cubic RhPt3 in Pm-3m (at 4 gigapascals) was studied in HSE12s+SOC, where its minimum optical phonon frequency ω_min at the Γ point (imaginary modes negative) equals 135.7 1/cm.
Within r²SCAN+rVV10, orthorhombic Y2Se2S in Immm (at T = 600 K) is found to have a lattice thermal conductivity (κl) along [100] of 5.1 W/(m K), a κph ∥ b of 4.5 W/(m K) and a κL along c of 2.1 W/(m K).
Within r2SCAN, the (101) surface of HfFe4Al8 in I4/mmm (ending in Al over Fe2Al2 and, on the other side, ending in Al over HfFe2Al2) is found to have an averaged surface energy E_surf of 1.95 J m⁻² and a mean surface stress (fxx + fyy)/2 (tension positive) of 1.0 N/m.
orthorhombic Al8Ir2Mo in Immm was studied in r2SCAN, where its ε2^inter(3 eV) equals 16 and its ε2^inter(5 eV) equals 15.
Within HSE06, gamma-indium sesquiselenide is found to have a calculated electronic band gap of 1.9 eV. Experimentally, it has a band gap of 1.81 eV (γ).
Within r2SCAN, orthorhombic Pd6GeBi2 in Immm is found to have a R at λ = 450 nm of 52 %, a R at λ = 550 nm of 57 %, a R at λ = 633 nm of 61 % and a R at λ = 650 nm of 62 %.
ScRh2NiB in P4/mmm (-3% biaxial strain in the (110) plane) was studied in r2SCAN, where its average volume per atom equals 13 Å³ per atom.
Within r2SCAN, tetragonal Mg2YSi2 in P4/mmm is found to have a mean interband ε″ (800–2500 nm) of 22.
Cu3Al(001) (Pmmn) grown on AgCoO2(0001) (P63/mmc) was studied in r²SCAN+rVV10, where its smallest cross-interface atomic separation equals 2.55 angstrom and its interface dipole equals 0.47 eV.
rhombohedral NiTiP2O8 in R3 was studied in r²SCAN+U, where its maximum local spin magnetic moment μ_spin within a sphere equals 1.76 μB.
Within r²SCAN+rVV10, P21/c MoO2(010) on Pnma SnSe(100) is found to have a smallest cross-interface atomic separation of 2.66 angstrom and an interface dipole of 1.48 eV.
Within r2SCAN, orthorhombic Li4SiO4 (tetralithium silicate) in Cmcm is found to have a modulus of rigidity (G) of 59.8 GPa, a Young's modulus of 149 GPa, a Poisson's ratio (μ) of 0.25, a D_calc of 2.48 g/cm3, a B of 97.9 GPa and a universal anisotropic index of 0.04. Measurements on Li4SiO4 (P21/m) find a Young's modulus of 138 GPa (ceramic) and a Poisson's ratio of 0.24 (polycrystal, 293 K, 10% porosity). Measurements on Li4SiO4 (orthorhombic) find a density of 2.39 g/cm³ (299 K).